According to r²SCAN+D4, Au4Br3Cl [Imm2] has a conventional cell volume of 439.2 Å³ and a number of formula units Z of 2. At the r2SCAN level, HfZr2N3 [Immm] shows a unit-cell volume (12 atoms) of 142.9 Å³. At the r2SCAN level, CuPSe3 [P4_2/mnm] shows a cell volume V (20 atoms) of 492.8 Å³. According to r2SCAN, GaPt6Nb [P4/mmm] has a conventional cell volume (8 atoms) of 122.8 Å³. At the r2SCAN level, GaIn4P2As3 [R3m] shows a unit-cell volume (hexagonal axes) of 786.8 Å³ and a number of formula units Z of 3. At the PET-OMAD-S (machine-learned potential) level, ordered Sc0.6In0.4N [R-3m] shows a cell volume V (hexagonal axes, 30 atoms) of 351.0 Å³. At the vdW-DF level, ordered Rb0.5K0.5H [R3m] shows a unit cell volume (hexagonal axes) of 313.8 Å³, a number of atoms in the cell of 12 and a volume per atom of 26.15 Å³. According to PBE, ordered Na0.5Li0.5H [R-3m] has a unit cell volume (hexagonal axes) of 132.6 Å³, a number of atoms in the cell of 12 and a volume per atom of 11.05 Å³. According to r2SCAN, Al2Sr2SiO7 [P-42_1m] has a unit cell volume (Z = 2) of 322.1 Å³. According to r2SCAN, RhPdLiO4 [Imma] has a unit cell volume (28 atoms) of 309.7 Å³ and a volume per atom of 11.06 Å³. According to r2SCAN, ScNi6B4 [I-42m] has a conventional cell volume of 207.5 Å³ and a number of formula units Z of 2. According to r2SCAN, rock-salt YN [Fm-3m] has a cell volume (Z = 4) of 117.0 Å³ and a volume per atom of 14.63 Å³. According to rev-vdW-DF2, Hg3BeS4 [I-42m] has a unit cell volume of 360.5 Å³ and a number of atoms in the cell of 16. According to PBEsol, TiNi2Si6 [C2/m] has a unit cell volume (18 atoms) of 250.8 Å³. According to PBE, Ti3VB4 [Pm] has a volume of the unit cell of 81.90 Å³, a number of formula units Z of 1 and a volume per atom of 10.24 Å³. At the r2SCAN level, Sn3SiO8 [C2] shows a unit cell volume of 306.9 Å³ and a number of formula units Z of 2. At the PBEsol level, Ga5In2Sb7 [I-4m2] shows a volume of the unit cell (28 atoms) of 847.0 Å³. At the HSE06 level, RuV3 [Pm-3n] shows a unit cell volume of 104.8 Å³, a number of atoms in the cell of 8 and a volume per atom of 13.10 Å³. According to r²SCAN+U, UScO4 [P2_1/c] has a volume of the conventional unit cell (Z = 2) of 163.9 Å³. According to r²SCAN+U, Rh2Ni2O5 [C2/m] has a conventional cell volume (Z = 2) of 189.5 Å³. At the r2SCAN level, NiNbAs [Pnma] shows a unit cell volume of 169.4 Å³ and a number of formula units Z of 4. According to MACE-MPA-0+D3(BJ) (machine-learned potential), spinel Al2CdS4 [Fd-3m] has a unit cell volume of 1075 Å³ and a number of atoms in the cell of 56. At the HISS level, ZnPt2Sc [I4/mmm] shows a cell volume of 124.5 Å³ and a number of atoms in the cell of 8. According to r2SCAN, PbLiCsF6 [P312] has a volume of the conventional unit cell of 171.9 Å³ and a number of atoms in the cell of 9.